Q: What does DFT-r2SCAN give for Rh2DySi2 (P4/nmm)?
A: The cell volume V (10 atoms) is 163.3 Å³.

Task: estimate the DFT-r2SCAN result for PbV3C (Cmcm).
Answer: unit cell volume 286.6 Å³ and number of formula units Z 4

Task: estimate the r²SCAN+U result for WRuNaO6 (P2_1).
Answer: unit-cell volume (Z = 2) 212.9 Å³

Task: estimate the r²SCAN+SOC result for Ga3Ir3Ti2HfCa3 (Imm2).
Answer: cell volume V (Z = 2) 406.7 Å³

Q: What does DFT-PBEsol give for Pb3Sc4Ge (Cm)?
A: The unit cell volume is 368.6 Å³, the number of atoms in the cell is 16 and the volume per atom is 23.04 Å³.

Q: What does DFT-r2SCAN give for PdNiB (Fdd2)?
A: The conventional cell volume is 517.9 Å³ and the number of atoms in the cell is 48.

Q: What does DFT-r2SCAN give for HfFe3O8 (Immm)?
A: The volume of the conventional unit cell is 254.2 Å³ and the number of atoms in the cell is 24.

Task: estimate the r²SCAN+rVV10 result for germanium oxide (Ama2).
Answer: unit cell volume (24 atoms) 380.2 Å³

Task: estimate the r²SCAN+rVV10 result for MnTa3S8 (R-3m).
Answer: volume of the unit cell (hexagonal axes, Z = 3) 725.6 Å³

Q: What does DFT-PBEsol give for Zn2RhY3 (P4/mmm)?
A: The unit cell volume (Z = 1) is 126.0 Å³.

Q: What does DFT-HSE06 give for ordered Zr0.5Hf0.5N (R-3m)?
A: The conventional cell volume (hexagonal axes, 12 atoms) is 140.7 Å³ and the volume per atom is 11.72 Å³.

Task: estimate the DFT-PBEsol result for PdNi2Ga (P4/mmm).
Answer: volume of the conventional unit cell (4 atoms) 48.75 Å³ and volume per atom 12.19 Å³

Task: estimate the r²SCAN+U+rVV10 result for FeAgBr4 (P-42c).
Answer: cell volume (12 atoms) 375.8 Å³

Task: estimate the DFT-r2SCAN result for Al5NiCuCo2Ru (Amm2).
Answer: volume of the unit cell (20 atoms) 242.3 Å³

Q: What does DFT-HSE06 give for MnNi12Ca7O32 (Cm)?
A: The unit cell volume (104 atoms) is 1125 Å³.

Q: What does DFT-r2SCAN give for Sn2Au (Fm-3m)?
A: The unit cell volume is 303.8 Å³ and the number of formula units Z is 4.